First-principles data

At the r2SCAN level, ordered Mg0.125Zn0.875O (Cm) (temperature: 600 K) shows a frequency at which the normalised accumulated lattice thermal conductivity reaches 50% of 65 cm^-1 and a frequency at which the normalised accumulated lattice thermal conductivity reaches 90% of 132 cm^-1.

According to r2SCAN, Cd2Si2AsP3 (C2) (temperature: 300 K) has a frequency at which the normalised accumulated lattice thermal conductivity reaches 50% of 33 cm^-1 and a frequency at which the normalised accumulated lattice thermal conductivity reaches 90% of 78 cm^-1.

According to r2SCAN, potassium strontium vanadium oxide (K2SrV4O12) (P4/nbm) (temperature: 300 K) has a frequency at which the normalised accumulated lattice thermal conductivity reaches 50% of 57 cm^-1 and a frequency at which the normalised accumulated lattice thermal conductivity reaches 90% of 313 cm^-1.

According to r2SCAN, holmium tungsten oxide (Ho6WO12) (R-3) (temperature: 300 K) has a frequency at which the normalised accumulated lattice thermal conductivity reaches 50% of 51 cm^-1 and a frequency at which the normalised accumulated lattice thermal conductivity reaches 90% of 145 cm^-1.